Calculated properties

Au$_{2}$Pd$_{4}$Ti (No. 12) was studied in DFT (r2SCAN), where its unscreened Drude plasma energy equals 3.78 eV, its minimum Drude plasma frequency over polarization directions equals 3.44 eV, its lowest plasmon frequency equals 22.81 eV, its −ε$_{1}$/ε$_{2}$ at 633 nm equals 0.01, its solar absorptance of an opaque sample equals 35 % and its luminous transmittance T$_{lum}$ for a 10 nm thin film equals 11 %.
YIr4Ge6 (I-42m) was studied in DFT (r2SCAN), where its unscreened Drude plasma energy equals 2.88 eV, its minimum Drude plasma frequency over polarization directions equals 0.88 eV, its lowest plasmon frequency equals 19.49 eV, its solar absorptance of an opaque sample equals 56 %, its luminous transmittance T$_{lum}$ for a 10 nm thin film equals 27 % and its spectral width of the hyperbolic regime equals 0.32 eV.